Simulation summary

Y2Ni3AgSn4 (P-4m2) / r2SCAN meta-GGA / ε2^inter(3 eV) 12 / ε2^inter(5 eV) 8.6